Computed values

formula & space group & functional & specific heat at constant volume at 298 K [kJ/(kg K)] \\
\hline
Bi2 Br7 Rb1 & P-1 & r2SCAN+rVV10 & 0.230 \\